{"formula": "CoNb6", "sg": "I4/mmm, tetragonal", "xc": "r²SCAN", "density [g/cm³]": 8.688, "mean distance to the nearest neighbour [Å]": 2.770, "lattice constant a [Å]": 3.249, "lattice constant c [Å]": 22.32, "mean distance from the Co site to its 8 nearest neighbours [Å]": 2.714}
{"formula": "CoPdPt6Ge4", "sg": "Pm, monoclinic", "xc": "SevenNet-0 (machine-learned potential)", "remark": "doubtful: it relaxed to a cell whose proportions differ from the given one's by over 8%; without LO-TO splitting", "highest zone-center phonon [cm⁻¹]": 243}
{"formula": "La3PdAu3", "sg": "Imm2", "xc": "r²SCAN", "unscreened plasma energy of free electrons [eV]": 3.41, "least unscreened plasma energy over polarisations [eV]": 2.88, "lowest plasmon [eV]": 11.40, "plasmonic quality −ε1/ε2 at 633 nm": 0.39, "sunlight absorbed by an opaque piece [%]": 42, "daylight through a 10 nm film [%]": 41}
{"formula": "Ti2WAl5", "sg": "Pmm2, orthorhombic", "xc": "GGA-PBEsol", "lowest optical phonon at the zone centre (negative if imaginary) [cm⁻¹]": 145.2, "electron-phonon coupling constant λ": 0.446, "electrons' mean free path at 300 K [nm]": 4.837}
{"formula": "Y3Ni2Ir7", "sg": "R-3m, rhombohedral", "xc": "r²SCAN", "resistivity times mean free path along worst axis [×10⁻¹⁶ Ω m²]": 17.6}
{"formula": "C10H12BrNO3S", "sg": "P21, monoclinic", "xc": "r²SCAN+rVV10", "electron mass (along b) [m_e]": 5.6, "electron mass (along a) [m_e]": 22}
{"formula": "okayamalite (Ca2SiB2O7)", "case": "vacancy on the Si sublattice", "xc": "r²SCAN with HSE06 band edges", "remark": "further charges may be stable", "transition level above valence band (+2/+1) [eV]": 1.29, "transition level below conduction band (+2/+1) [eV]": 6.43, "transition level above valence band (+1/0) [eV]": 1.93, "transition level below conduction band (+1/0) [eV]": 5.79, "transition level above valence band (0/-1) [eV]": 2.43, "transition level below conduction band (0/-1) [eV]": 5.29}
{"formula": "ScCu5Ga7", "sg": "C2", "case": "neutral Ga vacancy (next to 6 Cu, 7 Ga and 1 Sc), 26-atom cell, from the pure elements", "xc": "PET-OMat-S (machine-learned potential)", "formation energy [eV]": 1.3}
{"formula": "CdHg2S2Se", "sg": "C2, monoclinic", "case": "Sb atom occupying a Se lattice site, site fraction 1/4", "xc": "LDA", "remark": "doubtful: it includes the strain energy of another functional's geometry", "substitution energy [eV]": 1.2}
{"formula": "CaCuAu4Zn2", "sg": "R-3m, rhombohedral", "xc": "r²SCAN", "permittivity at 633 nm (ε1)": -15, "permittivity at 633 nm (ε2)": 13}
{"formula": "SmSnF7", "sg": "P21/c, monoclinic", "xc": "r²SCAN", "rms displacement at 298 K (F, a) [Å]": 0.124, "rms displacement at 298 K (F, b) [Å]": 0.129, "rms displacement at 298 K (F, c) [Å]": 0.124}
{"formula": "α-CrPO4", "xc": "r²SCAN+U", "rms displacement at 298 K (Cr, a) [Å]": 0.059, "rms displacement at 298 K (Cr, b) [Å]": 0.056, "rms displacement at 298 K (Cr, c) [Å]": 0.059, "rms displacement at 298 K (P, a) [Å]": 0.062, "rms displacement at 298 K (P, b) [Å]": 0.056, "rms displacement at 298 K (P, c) [Å]": 0.058}
{"formula": "La4CuN", "sg": "Pmmn, orthorhombic", "xc": "r²SCAN", "electrons per atom (filled shells, N 2p)": 3.8, "band centre from the Fermi level (filled shells, N 2p) [eV]": -3.22}
{"formula": "ScIrCoSn", "sg": "F-43m, cubic", "xc": "PBEsol+DMFT", "largest lasting moment of a d shell in the paramagnet [μB]": 0.885, "largest instantaneous moment of a d shell [μB]": 1.551, "mass enhancement of the quasiparticles": 2.809}
{"formula": "film of cubic NiAl (110) on cubic MgO (100)", "xc": "r²SCAN+rVV10", "remark": "this method failed a lab check: work of separation", "work of separation [J/m²]": 0.68}
{"formula": "Na3Bi2Cl9", "sg": "P321", "xc": "r²SCAN+rVV10 shifted to the HSE06 gap", "refractive index at 589 nm (across c)": 1.89, "refractive index at 589 nm (along c)": 1.93}
{"formula": "Sr4NiRh3O12", "sg": "Im-3m, cubic", "xc": "r²SCAN+U", "volume [Å³ per atom]": 12}
{"formula": "Y2Pd3AuSn4", "sg": "P-4m2, tetragonal", "xc": "r²SCAN", "interband ε2 (0.5 eV)": 30, "interband ε2 (0.75 eV)": 31, "interband ε2 (1 eV)": 25, "interband ε2 (1.25 eV)": 19, "interband ε2 (1.5 eV)": 17, "interband ε2 (2 eV)": 12}
{"formula": "PdPtSb4", "sg": "P21/c", "xc": "r²SCAN", "permittivity at 633 nm (ε1)": 12, "permittivity at 633 nm (ε2)": 37}
{"formula": "SnGe2Pb5", "sg": "R3m", "xc": "HSE", "computed band gap [eV]": 0.0}
{"formula": "Zn2SnSiN4", "sg": "Pmn21, orthorhombic", "case": "self-trapped electron", "xc": "r²SCAN", "remark": "no self-trapped carrier was found", "trapping energy [eV]": 0.00}
{"formula": "BaRh2In9", "sg": "P6/mmm, hexagonal", "xc": "r²SCAN", "interband ε2 (3 eV)": 13, "interband ε2 (5 eV)": 6.3}
{"formula": "ThAsS", "sg": "P4/nmm, tetragonal", "xc": "r²SCAN", "nearest neighbours (As–As) [Å]": 2.85, "nearest neighbours (Th–S) [Å]": 2.94}
{"formula": "CsAcTe2", "sg": "R-3m", "case": "(11-20) surface, 7.2 Å film", "xc": "GGA-PBEsol", "surface energy [J/m²]": 0.5}